SevenNet-l3i5 (machine-learned potential) run on ScBa2SbO6 (P4/mmm) finished: unit-cell volume = 144.9 Å³, number of atoms in the cell = 10
HSE run on BSe (P63/mmc) finished: unit-cell volume = 148.2 Å³, number of formula units Z = 4
HSE run on W10MoNb (P-1) finished: unit-cell volume (Z = 1) = 191.0 Å³
r²SCAN run on CoPdSi (P-62m) finished: unit-cell volume (Z = 3) = 111.1 Å³, volume per atom = 12.35 Å³
r²SCAN run on NaNiAsO4 (R-3) finished: unit-cell volume (hexagonal axes, Z = 6) = 558.2 Å³, volume per atom = 13.29 Å³
r2SCAN+rVV10 run on ScAsF8 (Pnma) finished: unit-cell volume = 578.0 Å³, number of atoms in the cell = 40, volume per atom = 14.45 Å³
r2SCAN+rVV10 run on AlPtSr2 (R3m) finished: unit-cell volume (hexagonal axes) = 402.6 Å³, number of atoms in the cell = 12, volume per atom = 33.55 Å³
HISS run on CuHg2ScTe4 (Cm) finished: unit-cell volume = 521.7 Å³, number of formula units Z = 2
r²SCAN run on MnK2Se2 (Ibam) finished: unit-cell volume (Z = 4) = 601.0 Å³
HSE run on CdZn2S2Se (Cmc21) finished: unit-cell volume (24 atoms) = 543.4 Å³
HSEsol run on LuLaGe2Cl14 (P3) finished: unit-cell volume = 688.9 Å³, number of formula units Z = 1
GGA-PBEsol run on Sc2CuAl3 (R-3m) finished: unit-cell volume (hexagonal axes, 18 atoms) = 302.3 Å³
WC run on K2RbCsS2 (P4mm) finished: unit-cell volume (6 atoms) = 202.5 Å³
r²SCAN run on Pt9Sc5Si7 (P-6) finished: unit-cell volume = 334.7 Å³, number of formula units Z = 1
r²SCAN run on NiHgK2F6 (Fm-3m) finished: unit-cell volume (Z = 4) = 614.4 Å³
r²SCAN run on delafossite AlAgO2 (R-3m) finished: unit-cell volume (hexagonal axes) = 132.1 Å³, number of atoms in the cell = 12